DFT results

r²SCAN predicts that the (100) surface of ScZrFe4 [F-43m] has a surface energy of 2.34 J/m2.
r²SCAN gives the (211) surface of MgZrNi4 [F-43m] (no spin) a surface energy of 2.17 J/m2.
TM gives a (11$\bar{2}$0)-oriented surface of indium gallium telluride (InGaTe) [P3m1] (film thickness 10.4 Å) (remark: doubtful: it includes the strain energy of another functional's geometry) a surface energy of 0.42 J/m2.
HSE predicts that the (010) surface of Mg2Zn2Se3Te [Cm] (10.4 Å film) has a surface energy of 0.38 J/m2.
r²SCAN predicts that the (100) surface of Ba2ZnUO6 [Fm-3m] has a surface energy of 0.96 J/m2.
GGA-PBEsol predicts that a (110)-oriented surface of Mg-Hf-Zr compound MgHf$_2$Zr [P4mm] (film thickness 6.6 Å) has a surface energy of 1.69 J/m2.
r²SCAN predicts that a Zn(OH)$_2$·H$_2$O(1$\bar{1}$0) slab [P1] has a surface energy of 0.37 J/m2.
r²SCAN predicts that the (001) surface of Sc3Pt2Ga4 [C2/m] (ending in Ga over Sc) has a surface energy of 1.38 J/m2.
r²SCAN predicts that the (10-10) surface of Sc2MgN [P63/mmc] has a surface energy of 1.20 J/m2.
r2SCAN+U predicts that a (100)-oriented surface of lutetium molybdenum oxide (Lu$_2$MoO$_6$) [C2/c] has a surface energy of 1.04 J/m2.
r²SCAN predicts that a BiSn$_4$PTe$_4$(201) slab [Cm] has a surface energy of 0.22 J/m2.
r²SCAN predicts that a Bi$_2$(SO$_4$)$_3$(0001) slab [R$\bar{3}$] (terminated by BiO$_3$ over S$_3$O$_3$) has a surface energy of 0.24 J/m2.